L12 HfRh3 | BLYP | unit cell volume 64.36 Å³ | number of formula units Z 1
B4PAs2Sb (Pmm2) | PBEsol | unit cell volume (Z = 1) 112.5 Å³
In6P2As3Sb (#25) | PBEsol | unit cell volume (12 atoms) 338.8 Å³
Na3In3Se2S4 (#12) | r2SCAN+rVV10 | cell volume (24 atoms) 523.3 Å³
CuWF8 (#194) | r2SCAN+rVV10 | unit-cell volume 286.6 Å³ | number of atoms in the cell 20 | volume per atom 14.33 Å³
InBiO4 (#65) | HSE06 | conventional cell volume (12 atoms) 158.8 Å³
Ta3SbSe10 (#6) | PBE | volume of the unit cell (14 atoms) 443.0 Å³ | volume per atom 31.64 Å³
Sn3Se4 (I-43d) | PBE | unit cell volume 697.5 Å³ | number of atoms in the cell 28
Y2Sc2AlInN6 (P2/m) | MACE-MPA-0 (machine-learned potential) | volume of the conventional unit cell 149.2 Å³ | number of formula units Z 1 | volume per atom 12.43 Å³
ScTa2Au2 (#139) | r2SCAN | unit-cell volume 186.3 Å³ | number of formula units Z 2
CdAs (#61) | r2SCAN | unit-cell volume 383.3 Å³ | number of atoms in the cell 16
Ru2Ni3Ag (#123) | r2SCAN-L | volume of the conventional unit cell 77.25 Å³ | number of formula units Z 1
ordered Zn0.5Cd0.5Sn2O3 (#8) | PBE | unit cell volume 435.3 Å³ | number of atoms in the cell 24
Rh2InSn3 (#42) | PBEsol | unit cell volume 463.3 Å³ | number of formula units Z 4
IrPtAg2Cu6 (#6) | PBEsol | unit cell volume (Z = 1) 132.2 Å³ | volume per atom 13.22 Å³
CaSn4 (I4/mmm) | MS1 | volume of the conventional unit cell (10 atoms) 302.0 Å³
Ba2AlVSe6 (#123) | PBE | unit cell volume (Z = 1) 256.5 Å³
ZrTiAg (#129) | PET-OMat-S (machine-learned potential) | unit-cell volume 116.2 Å³ | number of atoms in the cell 6 | volume per atom 19.36 Å³
Zr2Ge (I4/mcm) | LDA | unit cell volume (12 atoms) 227.2 Å³
Be3HgO4 (I-42m) | PBEsol+U | unit cell volume 143.8 Å³ | number of formula units Z 2 | volume per atom 8.990 Å³
Zr2CO (P4/mmm) | r2SCAN+rVV10 | volume of the unit cell (4 atoms) 49.75 Å³
Cs2CuAsBr6 (#123) | PET-MAD-S 1.6 (machine-learned potential) | unit cell volume 309.4 Å³ | number of formula units Z 1
ordered Cd0.5Hg0.5ZnPBr (#25) | PET-OMAD-S (machine-learned potential) | unit cell volume 206.7 Å³ | number of atoms in the cell 8
Ba2Zn3CdO6 (#5) | r2SCAN | volume of the unit cell 336.4 Å³ | number of formula units Z 2